crystal & space group & system & theory & remark & result \\
\hline
Co6SnO8 & I4/mmm & - & PBE+U & - & formation energy -1.28 eV per atom \\
CdAs2(110) covered by Pd2Si(11-21) & - & - & r2SCAN+rVV10 & this method failed a lab check: work of separation & ideal work of separation 1.22 J/m2 \\
TaNbFe & Fmmm & - & HSEsol & - & volume 15.0 Å^3/atom \\
Mn2Ti3Sb(PO4)6 & R3 & - & r2SCAN+U & - & Bader partial charge averaged over Mn sites 1.63 e; Bader partial charge averaged over Ti sites 2.39 e; Bader partial charge averaged over Sb sites 2.15 e; Bader partial charge averaged over P sites 3.90 e; Bader partial charge averaged over O sites -1.50 e \\
K3GdGe3O8(OH)2 & Pnma & - & DFT-r2SCAN & - & me* along b 0.48 m_0; electron effective mass me* along the a direction 0.48 m_0; effective electron mass in the c direction 0.49 m_0 \\
ordered Zr0.5Ti0.5Co & P4/mmm & - & DFT-r2SCAN & - & Zr local moment -0.14 μ_B; Ti local moment -0.34 μ_B; Co local moment 1.45 μ_B \\
Ba2La2O5 & C2/m & on the lattice of Ba2Y2O5 & optB86b-vdW+U & - & theoretical E_gap 2.65 eV \\
Cd2Sc2O5 & R3m & - & DFT-PBEsol & - & CBM effective mass 0.31 m_0 \\
Y6MgCo2 & Immm & - & DFT-r2SCAN & - & magnetization M 0.00 μ_B/atom \\
CsTlCaBrI3 & Imm2 & - & DFT (LDA) & - & lowest zone-center optical phonon frequency (negative if imaginary) -36.21 cm⁻¹ \\
Fe8Co2Ga & C2/m & - & DFT-r2SCAN & - & highest magnetic moment on any atom 2.84 μ_B; saturation magnetization 2.24 T; absolute value of the spin polarization at EF 32 %; energy of the lowest non-ferromagnetic order relative to the ferromagnetic state 78 meV per magnetic atom \\
Ba4SbBr3 & P2/c & 121Sb Mössbauer spectrum & r2SCAN+rVV10 & - & Sb isomer shift δ (vs. InSb) 1.08 mm/s; eQV_zz(Sb) 0.93 mm/s; electric field gradient Vzz at Sb -2.13 ×10²¹ V/m²; Sb quadrupolar asymmetry parameter ηQ 0.61 \\
Pb3ZnS3Te & R3m & - & PBEsol+U & - & theoretical direct band gap 1.502 eV \\
CaYSe2 & R-3m & - & SevenNet-l3i5 (machine-learned potential) & - & single-crystal elastic constant C44 38.49 GPa; ν (Hill average) 0.305; longitudinal acoustic velocity (polycrystalline average) 4.325 km s⁻¹; polycrystalline transverse sound velocity 2.291 km s⁻¹; Debye temperature ΘD from the average sound velocity 260.4 K \\
InAlS3 & P21/m & - & r2SCAN+rVV10 & - & me* along b 0.35 m_0; electron effective mass along [10−1] 1.2 m_0; electron mass 22° off the [101] direction 2.9 m_0 \\
In5Se8 & F-43m & - & r2SCAN+rVV10 & - & ρ_calc 5.77 g/cm3 \\